Computed values

Formula, Symmetry, Theory, Remark, Result
cubic PbBi, "Pm-3m, #221", PBE, -, unit-cell volume 63.96 Å³; number of formula units Z 1
GaAsP2Se6, R3, vdW-DF-cx, -, unit-cell volume (hexagonal axes) 748.6 Å³; number of atoms in the cell 30; volume per atom 24.95 Å³
triclinic C11H18Cl2N4OPdS, "P-1, #2", r2SCAN+rVV10, -, unit-cell volume 798.8 Å³; number of atoms in the cell 76
trigonal LaIrCoO6, "P312, #149", MACE-MPA-0 (machine-learned potential), -, unit-cell volume (Z = 1) 118.1 Å³
tetragonal Ba2HfS4, "I4/mmm, #139", r2SCAN, -, unit-cell volume 388.4 Å³; number of formula units Z 2; volume per atom 27.74 Å³
tetragonal VPt2Ag, "P4/mmm, #123", HISS, -, unit-cell volume 59.80 Å³; number of formula units Z 1
monoclinic SnGeTi4O12, "C2, #5", rigid-ion Morse (force field), doubtful, unit-cell volume (36 atoms) 694.6 Å³; volume per atom 19.30 Å³
trigonal WHfMoO6, "P312, #149", PBEsol, -, unit-cell volume (Z = 1) 101.0 Å³
monoclinic B5AsN4, "P2_1, #4", r2SCAN+rVV10, -, unit-cell volume (Z = 8) 776.0 Å³
Ca2Hg3Zn2F10, P-1, r2SCAN, -, unit-cell volume 265.2 Å³; number of atoms in the cell 17
TlSr2YCu2O7, P4/mmm, r2SCAN, -, unit-cell volume 172.2 Å³; number of formula units Z 1
trigonal GaAl5SbAs5, "P3m1, #156", SevenNet-l3i5 (machine-learned potential), -, unit-cell volume 296.6 Å³; number of atoms in the cell 12
orthorhombic NbOs2B6, "Cmcm, #63", r2SCAN, -, unit-cell volume (Z = 4) 336.6 Å³
orthorhombic HfSe5, "Cmcm, #63", rVV10, -, unit-cell volume (24 atoms) 644.5 Å³
WZr3S2Se6, P3m1, rVV10, -, unit-cell volume 288.0 Å³; number of formula units Z 1; volume per atom 24.00 Å³
triclinic InGaAl2AsPSb2, "P1, #1", SCAN+rVV10, -, unit-cell volume 209.9 Å³; number of formula units Z 1